Calculated properties

NbPd4 (I4/m) | r2SCAN | ω$_{p}$ (E ∥ a) 3.8 eV | Drude plasma energy ħω_p in the c direction 3.8 eV
tetragonal Rh$_{2}$LaP$_{2}$ (P4/nmm, No. 129) | r2SCAN | Drude plasma frequency 3.3 eV | rms Fermi velocity 0.38 ×10⁶ m/s | total density of states at E$_{F}$ (spin up + spin down) 0.50 per eV per atom | total e–ph coupling constant 0.48 | transport electron-phonon coupling constant 0.52 | phonon energy ħω where cumulative λ$_{tr}$(ω) reaches λ$_{tr}$/2 18 meV
orthorhombic IrBa$_{2}$O$_{3}$ (Immm, No. 71) | r2SCAN | Drude plasma frequency 3.0 eV | rms Fermi velocity 0.48 ×10⁶ m/s | total density of states at E$_{F}$ (spin up + spin down) 0.27 per eV per atom | total e–ph coupling constant 0.08 | transport electron-phonon coupling constant 0.11 | phonon energy ħω where cumulative λ$_{tr}$(ω) reaches λ$_{tr}$/2 17 meV